First-principles data

IrCuS2 (R-3m)
functional: r2SCAN meta-GGA
calculated least direct gap: 1.44 eV
calculated band gap with spin-orbit coupling: 1.21 eV